DFT results

compound & symmetry & functional & theoretical minimum direct band gap (G0W0+SOC) [eV] & theoretical G0W0+SOC direct–fundamental gap difference [eV] \\
\hline
orthorhombic SrCaC₂O₆ & Pmc2₁ & G₀W₀@r2SCAN (with r2SCAN's spin-orbit coupling added) & 8.40 & 0.09 \\
monoclinic cadmium zinc selenide CdZn₂Se₃ & Cc & G₀W₀@r2SCAN (with r2SCAN's spin-orbit coupling added) & 2.18 & 0.00 \\
rhombohedral ScGaB₂O₆ & R3̄ & G₀W₀@r2SCAN (with r2SCAN's spin-orbit coupling added) & 8.02 & 0.20 \\
monoclinic strontium aluminum tantalum oxide SrAlTaO₅ & C2/c & G₀W₀@r2SCAN (with r2SCAN's spin-orbit coupling added) & 6.37 & 0.12 \\
orthorhombic bismuth titanium niobium oxide BiTiNbO₆ & Pna2₁ & G₀W₀@r2SCAN (with r2SCAN's spin-orbit coupling added) & 3.79 & 0.05 \\